Calculated properties

At the a dielectric-dependent hybrid with spin–orbit coupling level, a PbHfO3/LaSc0.25Y0.75O3 heterostructure grown on BaSnO3(001) shows an Ev(PbHfO3) - Ev(LaSc0.25Y0.75O3) of 0.732 eV, a calculated bandgap of PbHfO3 of 3.33 eV and a calculated bandgap of LaSc0.25Y0.75O3 of 6.69 eV.

According to a dielectric-dependent hybrid with spin–orbit coupling, an AgNbO3/KTaO3 heterostructure grown on KTaO3(001) has an Ev(AgNbO3) - Ev(KTaO3) of 0.863 eV, a calculated bandgap of AgNbO3 of 2.241 eV and a calculated bandgap of KTaO3 of 3.775 eV.

According to a dielectric-dependent hybrid with spin–orbit coupling, KTaO3/Sr0.5Pb0.5SnO3 on KTaO3(001) has an Ev(KTaO3) - Ev(Sr0.5Pb0.5SnO3) of -0.739 eV, a calculated bandgap of KTaO3 of 3.775 eV and a calculated bandgap of Sr0.5Pb0.5SnO3 of 3.373 eV.

According to HSE06 with spin–orbit coupling, Ge/Si0.65625Ge0.21875Sn0.125 on Ge(001) has an Ev(Ge) - Ev(Si0.65625Ge0.21875Sn0.125) of 0.317 eV, a calculated bandgap of Ge of 0.716 eV and a calculated bandgap of Si0.65625Ge0.21875Sn0.125 of 0.724 eV.

At the HSE06 with spin–orbit coupling level, a SiGe (50% Ge)/GeSn (12.5% Sn) heterostructure grown on Ge(001) shows an Ev(Si0.5Ge0.5) - Ev(Ge0.875Sn0.125) of -0.541 eV and a calculated bandgap of Si0.5Ge0.5 of 0.668 eV.

According to HSE06 with spin–orbit coupling, a Hg0.3125Mg0.6875S0.625Te0.375/AlGaSb (37.5% Al) heterostructure grown on GaSb(110) has an Ev(Hg0.3125Mg0.6875S0.625Te0.375) - Ev(Al0.375Ga0.625Sb) of -1.269 eV, a calculated bandgap of Hg0.3125Mg0.6875S0.625Te0.375 of 1.511 eV and a calculated bandgap of Al0.375Ga0.625Sb of 1.047 eV.